Q: What does r2SCAN50 give for Cs2NiCl5 (I4mm, No. 107)?
A: The volume of the unit cell is 531.4 Å³ and the number of formula units Z is 2.

Q: What does r2SCAN give for Ra5Ag10HfGe4S20 (I222, No. 23)?
A: The cell volume V is 2016 Å³ and the number of atoms in the cell is 80.

Task: estimate the r2SCAN result for K2Cu2ZnO4 (I4/mmm).
Answer: volume of the conventional unit cell 297.5 Å³ and number of formula units Z 2

Q: What does PBEsol give for Mg2La3Ga (Cmmm, No. 65)?
A: The volume of the conventional unit cell is 338.8 Å³ and the number of atoms in the cell is 12.

Q: What does r2SCAN give for Cd2ZnTe3 (Cmc21, No. 36)?
A: The unit cell volume is 790.6 Å³ and the number of formula units Z is 4.

Task: estimate the PBEsol result for ordered PbSe0.75Te0.25 (Imm2, No. 44).
Answer: unit cell volume 476.1 Å³, number of atoms in the cell 16 and volume per atom 29.76 Å³

Task: estimate the HSE06 result for Cs2MoOBr5 (I4mm, No. 107).
Answer: unit-cell volume 651.1 Å³ and number of atoms in the cell 18

Q: What does PET-OMat-S (machine-learned potential) give for Ta4Pd5Pt (Cmmm, No. 65)?
A: The unit cell volume is 323.7 Å³ and the number of atoms in the cell is 20.

Q: What does HSE06 give for W4Ag (I4/m, No. 87)?
A: The volume of the conventional unit cell (Z = 2) is 161.0 Å³.

Task: estimate the r2SCAN result for V6FeRu (Cmmm, No. 65).
Answer: unit cell volume 204.8 Å³, number of atoms in the cell 16 and volume per atom 12.80 Å³

Q: What does PW91 give for Ag (R-3m, No. 166)?
A: The conventional cell volume (hexagonal axes) is 161.3 Å³, the number of atoms in the cell is 9 and the volume per atom is 17.93 Å³.

Task: estimate the BEEF-vdW result for HgGeS (Pmn21, No. 31) (remark: doubtful: it relaxed to a cell whose proportions differ from the given one's by over 8%).
Answer: volume of the conventional unit cell 178.9 Å³ and number of atoms in the cell 6

Task: estimate the PBEsol result for ZnSiO3 ilmenite.
Answer: unit cell volume (hexagonal axes) 271.0 Å³ and number of atoms in the cell 30

Q: What does PET-OMAD-S (machine-learned potential) give for Tl3Pb (P63/mmc, No. 194)?
A: The unit cell volume (8 atoms) is 231.4 Å³ and the volume per atom is 28.93 Å³.

Task: estimate the r2SCAN result for TaGe (P63/mmc, No. 194).
Answer: cell volume 87.06 Å³ and number of atoms in the cell 4

Task: estimate the HISS result for Zn4SeTe3 (R3m).
Answer: volume of the conventional unit cell (hexagonal axes) 648.5 Å³ and number of formula units Z 3

Q: What does PET-OMat-S (machine-learned potential) give for CaFeIrGe2 (C2, No. 5)?
A: The volume of the unit cell (30 atoms) is 527.0 Å³.

Task: estimate the r2SCAN result for LiBe5H11 (C2221, No. 20).
Answer: unit cell volume (68 atoms) 557.6 Å³

Q: What does LDA give for RaAuOF (P4/nmm, No. 129)?
A: The cell volume V (8 atoms) is 137.0 Å³ and the volume per atom is 17.13 Å³.

Q: What does r2SCAN+rVV10 give for Y2TaTe5 (P-1, No. 2)?
A: The unit-cell volume (64 atoms) is 2057 Å³.

Task: estimate the r2SCAN result for LaIr4Ge6 (I-42m).
Answer: unit cell volume (Z = 2) 400.1 Å³ and volume per atom 18.18 Å³

Q: What does r2SCAN give for K2W2O7 (I4/mmm, No. 139)?
A: The volume of the unit cell is 314.4 Å³ and the number of formula units Z is 2.

Q: What does r2SCAN give for Na2MgH4 (Fd-3m)?
A: The cell volume is 744.2 Å³ and the number of atoms in the cell is 56.

Task: estimate the PBEsol result for Sc3PtGa2Al3 (P-62m, No. 189).
Answer: unit cell volume 156.1 Å³ and number of atoms in the cell 9